Na2KPO4 (Pmn21) by r2SCAN => unit cell volume 228.6 Å³, number of atoms in the cell 16
CdSnTe2 (P-6m2) by rev-vdW-DF2 => unit cell volume (8 atoms) 309.6 Å³
TaWS4 (P-3m1) by LDA => unit cell volume (12 atoms) 210.1 Å³
FeNi (P-6m2) by PET-OMat-S (machine-learned potential) => unit cell volume (2 atoms) 22.42 Å³
Hg2BiTlBr4 (Cm) by r²SCAN+rVV10 => unit cell volume 529.6 Å³, number of atoms in the cell 16, volume per atom 33.10 Å³
Janus SnSSe (P3m1) by PET-MAD-S 1.6+D3(BJ) (machine-learned potential) => unit cell volume (Z = 1) 73.16 Å³
FeGeO3 clinopyroxene by PBE+U => unit cell volume 477.2 Å³, number of formula units Z 8
Pb2GeO4 (P42/mbc) by r2SCAN => unit cell volume 435.7 Å³, number of formula units Z 4, volume per atom 15.56 Å³
ordered Cs0.25Rb0.25Li0.5Br (Amm2) by r2SCAN => unit cell volume 530.4 Å³, number of atoms in the cell 16
HgTe (P63/mmc) by PBEsol => unit cell volume 110.4 Å³, number of atoms in the cell 4, volume per atom 27.59 Å³
SnGeC2Si8 (Cm) by PBE => unit cell volume 427.5 Å³, number of formula units Z 2
Ag4SrGe3 (P4/mmm) by optB88-vdW => unit cell volume 173.4 Å³, number of formula units Z 1
Sb2GaAs3 (P3m1) by PBEsol => unit cell volume 173.5 Å³, number of atoms in the cell 6
CuInGa5 (P4/mmm) by r2SCAN => unit cell volume 129.3 Å³, number of formula units Z 1, volume per atom 18.47 Å³
InPt7 (Fm-3m) by LDA => unit cell volume 487.6 Å³, number of formula units Z 4
AuAg (P4/mmm) by PBE => unit cell volume 35.54 Å³, number of atoms in the cell 2
Ta2TiYO8 (P2) by SevenNet-0 (machine-learned potential) => unit cell volume 148.6 Å³, number of atoms in the cell 12
ordered Cd0.5Zn0.5F2 (Cmmm) by PBEsol => unit cell volume (12 atoms) 161.4 Å³
In5GaAs2Bi4 (C2) by r2SCAN => unit cell volume 810.0 Å³, number of formula units Z 2, volume per atom 33.75 Å³
Cu4Ca2GeSb3 (P-4m2) by r2SCAN => unit cell volume (10 atoms) 203.2 Å³, volume per atom 20.32 Å³
BiK2SbO6 (P4/mmm) by SevenNet-l3i5 (machine-learned potential) => unit cell volume 144.2 Å³, number of atoms in the cell 10, volume per atom 14.42 Å³
NbTa3N2 (P3m1) by PET-OMat-S (machine-learned potential) => unit cell volume 81.76 Å³, number of formula units Z 1
SrPb5Te6 (C2/m) by PBEsol => unit cell volume 815.6 Å³, number of atoms in the cell 24, volume per atom 33.98 Å³
AgLaOS (P4/nmm) by PBEsol => unit cell volume 143.6 Å³, number of atoms in the cell 8, volume per atom 17.95 Å³